Computed values

W2CoPt (space group Pmmm) by r²SCAN => conventional cell volume 57.48 Å³, number of atoms in the cell 4
SnZnS2 (space group P-6m2) by rev-vdW-DF2 => conventional cell volume (Z = 2) 223.4 Å³
NaAg(NO3)F (space group P2_12_12_1) by r²SCAN => conventional cell volume 369.9 Å³, number of formula units Z 4
CsAg5Cl8 (space group P-1) by r2SCAN+rVV10 => conventional cell volume 339.8 Å³, number of atoms in the cell 14, volume per atom 24.27 Å³